First-principles data

When an Ag-for-Ir substitution (AgIr) in Nb6IrNi (space group Pm-3) (1 in 4) is calculated with r²SCAN, the D(E) averaged from about 0.4 eV below to about 0.4 eV above EF is 0.920 states/eV per atom.

We ran r²SCAN+rVV10 on SmSI (space group R-3m) (remark: 4f levels left out) and found that its E_above_hull is 0.0 meV/atom, its theoretical density is 5.25 g/cc and its energy of formation including the spin-orbit interaction is -2.072 eV atom⁻¹. In experiments on it, the density is 5.25 g/cm³ (rhombohedral, direct density measurement).

When KSr2La2BiCu3O10 (space group P-1) is calculated with r²SCAN, the maximum on-site magnetic moment is 0.51 μB and the Js is 0.00 T.

We ran anisotropic Eliashberg theory in r²SCAN on Pb2La4ICl2 (space group P-3m1) and found that its superconducting transition temperature from anisotropic Eliashberg theory with the r2SCAN functional is 0.0 K.

We ran r²SCAN+rVV10 with HSE06 band edges on I4/mmm Ba2SnO4(001) on Fm-3m NiO(100) and found that its valence-band edge of Ba2SnO4 above that of NiO is -0.86 eV and its conduction-band edge of Ba2SnO4 above that of NiO is -1.06 eV.

We ran r²SCAN+U+rVV10 shifted to the HSE06 gap on TlMnIBr2 (space group P21/m) and found that its refractive index at 589 nm at 38° to the c axis is 2.17, its refractive index n for 589 nm light polarised nearly perpendicular to (010) is 2.20 and its n(589 nm) at 31° from the a axis is 2.21.

When Sc3InN4 (space group I4/mmm) is calculated with PET-OMat-S (machine-learned potential), the lowest Γ-point phonon frequency excluding acoustic modes (imaginary reported as negative) is 170.6 cm⁻¹, the direction-averaged lattice contribution to the thermal conductivity at room temperature is 13.60 W m⁻¹ K⁻¹, the phonon thermal conductivity κph in the plane normal to c at room temperature is 14.22 W m⁻¹ K⁻¹, the c-axis lattice thermal conductivity at room temperature is 12.37 W m⁻¹ K⁻¹ and the orientation-averaged phonon thermal conductivity at room temperature for isotopically pure material is 13.61 W m⁻¹ K⁻¹.

We ran r²SCAN with HSE06 band edges on Mg on Sm's site in Sm2CoScO6 (space group P21/c) (remark: further charges may be stable; 4f levels left out) and found that its (0/−1) defect level above the top of the valence band is 0.67 eV and its (0/−1) defect level below the bottom of the conduction band is 3.63 eV.

We ran r²SCAN on Zr3Co4Si4 (space group Immm) and found that its average vacancy-set energy is 2.29 eV.

When Ti2Ni2Zn (space group P4/mbm) is calculated with r²SCAN, the mean net atomic charge of Ti from Bader analysis is 1.37 e, the mean net atomic charge of Ni from Bader analysis is -1.22 e and the mean net atomic charge of Zn from Bader analysis is -0.30 e.

We ran r²SCAN on elemental silicon (space group Cm) and found that its elastic tensor component C46 is 1.2 GPa.

When the (10-10) facet of GdFe3B2 (space group P6/mmm) is calculated with r²SCAN, the surface energy σ is 1.72 J/m2.

When Se3Te2 (space group Cc) (+3.6% biaxial strain in the (001) plane) is calculated with rev-vdW-DF2, the maximum distance from Se to its first-shell neighbors is 2.640 Å and the out-of-plane strain ε⊥ for the (001) orientation is -1.311 %.

We ran r²SCAN on SrLa3Ni8 (space group R3m) and found that its modulus of rigidity is 27.5 GPa, its Young's modulus of elasticity is 75.8 GPa, its Poisson ratio is 0.38, its theoretical density is 8.27 g/cc, its modulus of hydrostatic compression is 103 GPa and its universal anisotropy index (5G_V/GR + KV/KR − 6) is 0.05.

When thallium indium sulfide-III (space group P63/mmc) is calculated with HSE06 with spin–orbit coupling, the undoped thermopower at 600 K with ∇T along a is -574 μV/K, the undoped thermopower at 900 K with ∇T along a is -394 μV/K, the thermoelectric power of the undoped crystal parallel to the c axis at 600 K is 376 μV/K and the thermoelectric power of the undoped crystal parallel to the c axis at 900 K is 271 μV/K.

We ran r²SCAN on dizinc stannate (space group Cmmm) (at 600 K) and found that its median mean free path Λ of thermal energy carriers is 21 nm, its thermal-conductivity-weighted median phonon group velocity is 3.2 km/s and its median phonon lifetime (heat-carrying modes) is 6.5 ps.

When ZnCdSi2P3As (space group P1) is calculated with r²SCAN+D4, the average high-frequency dielectric constant is 10.01 and the polarization-averaged long-wavelength refractive index is 3.164.

We ran r²SCAN on Zr3Au4Zn4 (space group Immm) and found that its free-carrier plasma frequency is 4.58 eV, its √⟨v_F²⟩ is 5.49 ×10⁵ m/s, its product of electrical resistivity ρ and carrier mean free path λ is 13.3 ×10⁻¹⁶ Ω m², its plasma frequency along the direction where it is lowest is 2.09 eV, its maximum Drude plasma frequency is 6.64 eV and its product of bulk resistivity and mean free path (ρ0λ) along the optimal axis is 6.47 ×10⁻¹⁶ Ω m².

We ran r²SCAN+rVV10 with HSE06 band edges on Al on Zr's site in Ba2ZrS4 (space group I4/mmm) (remark: The perfect crystal gains by a distortion that a defect or a carrier set off in another calculation, so it is probably unstable at 0 K, and these numbers are for the undistorted form) and found that its number of unpaired electrons in the +1 charge state is 2, its number of unpaired electrons in the 0 charge state is 1 and its number of unpaired electrons in the -1 charge state is 0.00.

When a Si self-interstitial (Si(i)) in β-trisilicon tetranitride is calculated with HSE, the (0/−1) defect level above the top of the valence band is 3.90 eV, the (0/−1) defect level below the bottom of the conduction band is 1.87 eV, the (−1/−2) defect level above the top of the valence band is 4.64 eV, the (−1/−2) defect level below the bottom of the conduction band is 1.13 eV, the (−2/−3) defect level above the top of the valence band is 5.37 eV and the (−2/−3) defect level below the bottom of the conduction band is 0.39 eV.

We ran HSE06 with spin–orbit coupling on electrons in YAl7N8 (space group Cm) and found that its 300 K Seebeck coefficient when doped to 1e+18 carriers per cubic centimeter is -336 μV/K, its 300 K Seebeck coefficient when doped to 1e+19 carriers per cubic centimeter is -154 μV/K and its 300 K Seebeck coefficient when doped to 1e+20 carriers per cubic centimeter is -43 μV/K.

We ran r²SCAN+rVV10 with HSE06 band edges on the P-3m1 silicon ditelluride (01-11)/P42/mnm titanium dioxide (100) contact (remark: this method failed a lab check: a barrier's change between two metals on one substrate) and found that its n-type Schottky barrier is 0.456 eV and its p-type Schottky barrier is 2.92 eV.

When a film of I-42d copper indium sulfide (110) on F-43m beryllium telluride (110) is calculated with r²SCAN+rVV10, the work of separation W_sep is 1.30 J/m2, the shortest interfacial contact distance is 2.07 Å and the potential step due to the interface dipole is -0.01 eV.

When ScAg7 (space group Fm-3m) is calculated with r²SCAN, the ε″ (interband, 0.5 eV) is 62, the ε″ (interband, 0.75 eV) is 50, the ε″ (interband, 1 eV) is 63, the ε″ (interband, 1.25 eV) is 59, the ε″ (interband, 1.5 eV) is 25 and the ε″ (interband, 2 eV) is 18.

We ran r²SCAN on BiNi2GaO6 (space group R3) (-3.6% biaxial strain in the (11-20) plane) and found that its maximum site-projected spin moment is 1.478 μB, its strain energy Es is 23.63 meV/atom and its direction-averaged in-plane stress σip (positive for tension) is -10.42 GPa.

When SrPtP2 (space group P2/m) is calculated with r²SCAN, the ε″ (interband, 3 eV) is 11 and the ε″ (interband, 5 eV) is 7.0.

When PtRh2Te2 (space group Ibam) is calculated with r²SCAN, the ε″ (interband, 0.5 eV) is 50, the ε″ (interband, 0.75 eV) is 43, the ε″ (interband, 1 eV) is 38, the ε″ (interband, 1.25 eV) is 36, the ε″ (interband, 1.5 eV) is 30 and the ε″ (interband, 2 eV) is 23.

We ran HSE on KMnF3 (space group I4/mcm) (+3% uniaxial strain along [001], other dimensions held) (remark: not the ground state) and found that its magnetic moment is 1.00 μB per atom.

When Y2MgZn6 (space group P-3m1) is calculated with r²SCAN, the V/N is 18.7 Å³ per atom.

We ran r²SCAN on Hf5Cr (space group Cmmm) and found that its theoretical density is 12.81 g/cc, its mean nearest-neighbor separation is 2.813 Å, its unit-cell parameter a is 4.898 Å, its lattice parameter b is 15.14 Å, its cell length c is 3.302 Å and its mean first-shell distance ⟨R⟩ for the Hf site is 3.160 Å.

We ran LDA on tantalum(IV) sulfide (space group R-3m) (-1.6% uniaxial strain along [1-100]) and found that its lowest Γ-point phonon frequency excluding acoustic modes (imaginary reported as negative) is 224.2 cm⁻¹.

We ran r²SCAN on RbK2TbV2O8 (space group P-3m1) (remark: has imaginary modes) and found that its most negative phonon frequency is -33 cm⁻¹, its high-frequency edge of the phonon DOS is 997 cm⁻¹ and its frequency of the uppermost LO branch as q → 0 is 996 cm⁻¹.